According to GGA-PBE, In4AlN3Sb2 (R3m, No. 160) has a cell volume (hexagonal axes) of 608.6 Å³, a number of atoms in the cell of 30 and a volume per atom of 20.29 Å³.